Simulation summary

Tl5Y3 (Cmcm) by DFT-r2SCAN => unit cell volume (Z = 4) 853.4 Å³
Ti2Te3 (R-3) by PET-OMat-S (machine-learned potential) => unit cell volume (hexagonal axes, Z = 6) 768.8 Å³, volume per atom 25.63 Å³